Calculated properties

According to r2SCAN, Mn2Co in I4/mmm has a Bader partial charge averaged over Mn sites of 0.27 e and a Bader partial charge averaged over Co sites of -0.53 e.
At the r2SCAN level, Sr5C2Te in Cmmm shows a largest atom-resolved magnetic moment of 0.34 μ_B, a saturation magnetization of 0.00 T, a Fermi-level spin polarization magnitude of 0.00 % and an energy advantage of parallel spin alignment over the best alternative arrangement of -4 meV per magnetic atom.
At the r2SCAN+rVV10 level, La3MgGaSe7 in P6_3 shows an energy above the hull (EAH) of 0.0 meV per atom, a cohesive energy of the solid of 4.93 eV per atom and a theoretical density of 5.71 g/cc.
According to LDA, monoclinic gallium(III) sulfide in Cc has an enthalpy of formation of -0.70 eV per atom. As measured, it has a formation enthalpy of -122.8 kcal/mol (298 K).
According to r2SCAN+rVV10, the (110) ordered Mg0.25Zn0.75O surface in Cmcm (11.0 Å film) has a surface energy γ of 1.06 J/m².
At the r2SCAN+rVV10 level, cubic CoAl(110) deposited on hexagonal CdS(11-20) (remark: this method failed a lab check: work of separation) shows an ideal work of separation of 1.42 J/m².
According to r2SCAN, CoIrGa2 in P4/mmm has a volume per atom of 12.8 Å^3/atom.
At the r2SCAN level, Ce4GaSbS9 in Aea2 shows a saturation magnetization of 0.13 T.
At the r2SCAN level, Y3Pd2AgIn3 in P-62m shows a λ of 0.38, a percentage of the electron-phonon coupling constant λ from the three lowest branches of 24 %, a SC transition temperature (Tc) of 0.14 K, an anisotropic Tc of 0.19 K, a critical temperature Tc estimated with McMillan's equation of 0.17 K and an Allen-Dynes superconducting critical temperature of 0.17 K.
According to r2SCAN+rVV10, CsAg3Ca4Br12 in Im-3 has a per-atom electron population of the occupied Cs(5p) states of 6.0, a DOS-weighted average of E − E_VBM over occupied Cs 5p states of -7.30 eV, a per-atom electron population of the occupied Ag(4d) states of 9.9, a DOS-weighted average of E − E_VBM over occupied Ag 4d states of -2.10 eV, a per-atom electron population of the occupied Br(4p) states of 5.7 and a DOS-weighted average of E − E_VBM over occupied Br 4p states of -2.22 eV.
At the r2SCAN level, Hf3PdPt2Zn2Al in Amm2 shows a perceptual lightness L* of 80, an a* coordinate in CIELAB color space of -3, a b* (CIELAB color) of 2 and a C* of 3.
According to r2SCAN+rVV10, InGa7Sb8 in F-43m has a √⟨u²⟩ per Cartesian component for In at 0 K of 0.042 angstrom, a √⟨u²⟩ per Cartesian component for Ga at 0 K of 0.046 angstrom and a √⟨u²⟩ per Cartesian component for Sb at 0 K of 0.039 angstrom.